Simulation summary

Zr$_4$CoAg in P4/mcc by r²SCAN => plasma frequency 2.03 eV, rms Fermi velocity 1.87 ×10⁵ m/s, resistivity times mean free path 24.5 ×10⁻¹⁶ Ω m², lowest plasma frequency 2.00 eV, highest plasma frequency 2.08 eV, resistivity times mean free path along best axis 23.6 ×10⁻¹⁶ Ω m²
PuRh$_2$ in Fd-3m by r²SCAN => plasma frequency 3.72 eV, rms Fermi velocity 2.93 ×10⁵ m/s, resistivity times mean free path 13.2 ×10⁻¹⁶ Ω m², spin polarisation of current -30 %
Pd9AuSn2 in P4/mmm by r²SCAN => plasma frequency 3.77 eV, rms Fermi velocity 3.38 ×10⁵ m/s, resistivity times mean free path 13.3 ×10⁻¹⁶ Ω m², lowest plasma frequency 3.76 eV, highest plasma frequency 3.78 eV, resistivity times mean free path along best axis 12.3 ×10⁻¹⁶ Ω m²
La$_5$Si$_3$O in P6$_3$/mcm by r²SCAN => plasma frequency 1.84 eV, rms Fermi velocity 2.50 ×10⁵ m/s, resistivity times mean free path 39.2 ×10⁻¹⁶ Ω m², lowest plasma frequency 1.57 eV, highest plasma frequency 1.96 eV, resistivity times mean free path along best axis 35.9 ×10⁻¹⁶ Ω m²
MgAu$_4$Al$_3$ in I4/mmm by r²SCAN => plasma frequency 7.85 eV, rms Fermi velocity 12.4 ×10⁵ m/s, resistivity times mean free path 10.3 ×10⁻¹⁶ Ω m², lowest plasma frequency 7.42 eV, highest plasma frequency 8.06 eV, resistivity times mean free path along best axis 9.75 ×10⁻¹⁶ Ω m²
Ni$_2$IrPt$_2$ in R-3m by r²SCAN => plasma frequency 6.22 eV, rms Fermi velocity 3.94 ×10⁵ m/s, resistivity times mean free path 6.39 ×10⁻¹⁶ Ω m², lowest plasma frequency 3.51 eV, highest plasma frequency 7.20 eV, resistivity times mean free path along best axis 4.83 ×10⁻¹⁶ Ω m²
Sc5Ga2Bi in I4/mcm by r²SCAN => plasma frequency 1.95 eV, rms Fermi velocity 1.94 ×10⁵ m/s, resistivity times mean free path 28.4 ×10⁻¹⁶ Ω m², lowest plasma frequency 1.94 eV, highest plasma frequency 1.97 eV, resistivity times mean free path along best axis 28.3 ×10⁻¹⁶ Ω m²
Mg$_2$Sb in P4/nmm by r²SCAN => plasma frequency 5.37 eV, rms Fermi velocity 8.47 ×10⁵ m/s, resistivity times mean free path 15.4 ×10⁻¹⁶ Ω m², lowest plasma frequency 3.87 eV, highest plasma frequency 5.98 eV, resistivity times mean free path along best axis 12.9 ×10⁻¹⁶ Ω m²
La$_2$RhPd in C2/m by r²SCAN => plasma frequency 4.10 eV, rms Fermi velocity 5.12 ×10⁵ m/s, resistivity times mean free path 15.8 ×10⁻¹⁶ Ω m², lowest plasma frequency 3.69 eV, highest plasma frequency 4.52 eV, resistivity times mean free path along best axis 13.1 ×10⁻¹⁶ Ω m²
YZrAg in Cmcm by r²SCAN => plasma frequency 2.98 eV, rms Fermi velocity 3.23 ×10⁵ m/s, resistivity times mean free path 19.6 ×10⁻¹⁶ Ω m², lowest plasma frequency 2.21 eV, highest plasma frequency 3.44 eV, resistivity times mean free path along best axis 16.0 ×10⁻¹⁶ Ω m²
Sc$_2$NiAl in P4/mmm by r²SCAN => plasma frequency 3.76 eV, rms Fermi velocity 4.12 ×10⁵ m/s, resistivity times mean free path 15.6 ×10⁻¹⁶ Ω m², lowest plasma frequency 2.16 eV, highest plasma frequency 4.34 eV, resistivity times mean free path along best axis 12.2 ×10⁻¹⁶ Ω m²
Co$_3$Ge$_4$ in Pnma by r²SCAN => plasma frequency 2.67 eV, rms Fermi velocity 4.59 ×10⁵ m/s, resistivity times mean free path 32.2 ×10⁻¹⁶ Ω m², lowest plasma frequency 1.44 eV, highest plasma frequency 3.73 eV, resistivity times mean free path along best axis 16.7 ×10⁻¹⁶ Ω m²